Calculated properties

phosgenite-type Pb₂CO₃Br₂ / DFT (PBEsol) / cell volume V (Z = 4) 620.4 Å³ / volume per atom 19.39 Å³
MgKCl₃ in P4/mbm, no. 127 / r2SCAN meta-GGA / unit-cell volume 241.7 Å³ / number of atoms in the cell 10 / volume per atom 24.17 Å³
B₂AsN in P-4m2, no. 115 / DFT (PBEsol) / unit cell volume 37.81 Å³ / number of formula units Z 1 / volume per atom 9.452 Å³
Al₂YSc₄N₇ in R3m, no. 160 / PET-OMat-S+D3(BJ) (machine-learned potential) / unit cell volume (hexagonal axes) 453.5 Å³ / number of atoms in the cell 42
YTb₂Rb₃O₆ in C2/m, no. 12 / r2SCAN meta-GGA / conventional cell volume (Z = 2) 413.5 Å³
GaY₂Te in R-3m, no. 166 / HSE06 hybrid DFT / conventional cell volume (hexagonal axes, 12 atoms) 329.4 Å³
AlGaO₃ in Cm, no. 8 / SevenNet-0+D3(BJ) (machine-learned potential) / unit-cell volume 201.6 Å³ / number of atoms in the cell 20 / volume per atom 10.08 Å³
NbAs₂ in C2/m, no. 12 / N12 / unit cell volume 206.1 Å³ / number of formula units Z 4
LaSbTe in Pnma, no. 62 / r2SCAN meta-GGA / unit cell volume (12 atoms) 381.8 Å³
AgCNS in P63mc / DFT-LDA / cell volume V (8 atoms) 163.2 Å³ / volume per atom 20.40 Å³
Zn3SiO in Imma / DFT (PBEsol) / conventional cell volume 291.1 Å³ / number of atoms in the cell 20 / volume per atom 14.56 Å³
NaHS in I4/m, no. 87 / HSE06 hybrid DFT / unit cell volume 430.3 Å³ / number of formula units Z 8
FeScAs₂ in P3m1, no. 156 / r2SCAN meta-GGA / unit cell volume (4 atoms) 84.68 Å³
Be2SSe in I-42d / r2SCAN meta-GGA / unit cell volume 252.7 Å³ / number of atoms in the cell 16 / volume per atom 15.80 Å³
Au₃Rb₂Cs in P4/mmm, no. 123 / r2SCAN meta-GGA / volume of the conventional unit cell 215.0 Å³ / number of atoms in the cell 6 / volume per atom 35.84 Å³
GaAlN2 in P-6m2 / r2SCAN meta-GGA / cell volume 41.75 Å³ / number of atoms in the cell 4
ZrSe₂O₆ in P-3m1, no. 164 / rev-vdW-DF2 / cell volume 144.6 Å³ / number of formula units Z 1 / volume per atom 16.06 Å³
Ta2VMo2 in R-3m / DFT (PBEsol) / cell volume V (hexagonal axes) 235.6 Å³ / number of formula units Z 3 / volume per atom 15.71 Å³
WLiCsSe₄ in I-4, no. 82 / r²SCAN+rVV10 / unit cell volume 432.0 Å³ / number of formula units Z 2
Sr5CaO6 in C2/m / MACE-MPA-0 (machine-learned potential) / volume of the conventional unit cell 407.7 Å³ / number of atoms in the cell 24 / volume per atom 16.99 Å³
Cu2NiSb in Fm-3m / r²SCAN+rVV10 / unit cell volume (16 atoms) 218.9 Å³
MnSrSi in P4/nmm, no. 129 / r²SCAN+rVV10 / volume of the conventional unit cell (6 atoms) 145.6 Å³
NbZrPbBaO₆ in P4₂/mmc, no. 131 / MACE-MPA-0 (machine-learned potential) / cell volume (Z = 2) 293.1 Å³ / volume per atom 14.66 Å³
SrMgZn in P4/nmm / r²SCAN+rVV10+SOC / cell volume V 166.1 Å³ / number of atoms in the cell 6
FeNi in Pmma / DFT-LDA / cell volume 40.98 Å³ / number of atoms in the cell 4
Ga₂AuAgSe₄ in Fmm2, no. 42 / PET-MAD-S 1.6 (machine-learned potential) / cell volume V 786.9 Å³ / number of atoms in the cell 32
ErOH in F-43m, no. 216 / DFT (PBEsol) / conventional cell volume (Z = 4) 139.2 Å³
Ga₂Mn₂La in I4/mmm, no. 139 / r2SCAN meta-GGA / cell volume V 203.7 Å³ / number of atoms in the cell 10
Ni₄PdPt₃ in P4mm, no. 99 / DFT (PBEsol) / conventional cell volume 102.1 Å³ / number of formula units Z 1 / volume per atom 12.76 Å³
WSSe in P-3m1, no. 164 / DFT-LDA / conventional cell volume 109.5 Å³ / number of atoms in the cell 6
IrY₃O in R-3c, no. 167 / DFT (PBEsol) / unit cell volume (hexagonal axes, Z = 6) 585.5 Å³ / volume per atom 19.52 Å³
CoTi₆Se₂ in P-62m, no. 189 / MACE-MPA-0 (machine-learned potential) / unit cell volume (Z = 1) 139.9 Å³